Formula  Symmetry  Method  Result
LiGeBiTe3  P3m1, No. 156  DFT-LDA  compression modulus 41 GPa
Ta2NbSe2S4  Cm, No. 8  r2SCAN+rVV10  5d-projected local density of states at the Fermi level per eV per tantalum atom 0.47; 4d-projected local density of states at the Fermi level per eV per niobium atom 0.53; 4p-projected local density of states at the Fermi level per eV per selenium atom 0.068; 3p-projected local density of states at the Fermi level per eV per sulfur atom 0.066